Calculated properties

tetragonal Ti3HfBa4O12 in I4mm; HSE06; conventional cell volume: 528.0 Å³; number of formula units Z: 2; volume per atom: 13.20 Å³